DFT results

monoclinic Ga3PAs2 (Pm, #6), neutral arsenic vacancy defect (Vac_As) (site 4 of 4), 24-atom cell, from the pure elements by r2SCAN meta-GGA → formation energy 3.46 eV